DFT results

Calculations on CaZn2AlSi (Imm2) with r²SCAN yield a colour CIELAB (L*) of 76, a colour CIELAB (a*) of 1, a colour CIELAB (b*) of -10 and a colour CIELAB (C*) of 10.
Calculations on W2HfSi2C5 (P3m1) with PET-MAD-S 1.6 (machine-learned potential) yield a lowest optical phonon at the zone centre (negative if imaginary) of 57.68 cm⁻¹.
With PET-OMAD-S (machine-learned potential), we obtain for Ca1 In1 Zn2 (Fm3̄m, no. 225) (remark: without LO-TO splitting) a highest zone-center phonon of 212 cm⁻¹.
Calculations on ordered MgSn₀.₅Si₀.₅N₂ (I4̄, no. 82) (biaxial ε_∥ = -1.5%, (001) plane) with GW (G0W0@r²SCAN) yield a calculated smallest direct gap of 4.046 eV.
Calculations on As4 Ir3 Ni1 Sr2 (P4̄m2, no. 115) with r²SCAN yield a states at the Fermi level of 0.53 per eV per atom.
Calculations on C_O in O8 Pb1 Se2 U1 (Pmc2₁, no. 26) (Wyckoff position 4c at (0.35, 0.35, 0.61), growth conditions giving the defect its lowest formation energy) with r²SCAN with HSE06 band edges (remark: further charges may be stable) yield a formation energy with Fermi level at valence band top (charge +2) of 2.08 eV, a formation energy with Fermi level at valence band top (charge +1) of 3.30 eV, a formation energy with Fermi level at valence band top (charge 0) of 4.71 eV and a formation energy with Fermi level at valence band top (charge -2) of 12.43 eV.
With r²SCAN, we obtain for UAuGa (P63/mmc) a unscreened plasma energy of free electrons of 2.08 eV, a lowest plasmon of 14.63 eV, a sunlight absorbed by an opaque piece of 39 %, a daylight through a 10 nm film of 16 % and a mean interband ε2 from 800 to 2500 nm of 47.
Calculations on C₃H₅NO₃ (P2₁/c, no. 14) with r²SCAN+rVV10 shifted to the HSE06 gap yield a refractive index at long wavelengths of 1.61, an electronic permittivity of 2.60, a refractive index at 589 nm of 1.63, a birefringence at long wavelengths of 0.178, a birefringence at 589 nm of 0.190 and a Abbe number of 53.